Crystal; Space group; System; Functional; Remark; Result
MgPtZn4; F-43m, #216; -; r2SCAN meta-GGA; -; "ε1 at 633 nm 18; Im(ε) at 633 nm 32"
As2Co2Zr; I4/mmm, #139; constrained to the ZrCo2P2 lattice; r2SCAN meta-GGA; without LO-TO splitting; top zone-centre optical mode 405 cm^-1
NiPZr2; Amm2, #38; -; r2SCAN meta-GGA; -; formation energy per atom -1.1 eV/atom
Ni4CuAl3; Cmmm; spin-orbit: if heavy; isotropic Eliashberg theory in r2SCAN; -; isotropic Eliashberg Tc 0.0 K
YMnRuSi2; I-4m2; -; r2SCAN meta-GGA; -; "ε1 at 633 nm 1.3; Im(ε) at 633 nm 21"
ordered Cd0.8Zn0.2S0.2Te0.8; Imm2, #44; (100) slab, t_film = 4.4 Å; HSE06 hybrid DFT; -; VBM depth below vacuum 5.7 eV
HgRb4Sb2; R-3m, #166; -; r2SCAN meta-GGA; -; "minimum optical phonon frequency ω_min at the Γ point (imaginary modes negative) 21.82 cm^-1; lattice thermal conductivity (κxx + κyy + κzz)/3 at room temperature 0.630 W m⁻¹ K⁻¹; in-plane (⊥ c) lattice thermal conductivity at room temperature 0.655 W m⁻¹ K⁻¹; κL,c(300 K) 0.580 W m⁻¹ K⁻¹; orientation-averaged phonon thermal conductivity at room temperature for isotopically pure material 0.631 W m⁻¹ K⁻¹"
Mn3O6Sn; Pc, #7; -; r2SCAN+U; -; VB1–VB2 splitting in the spin channel of the VBM 0.41 eV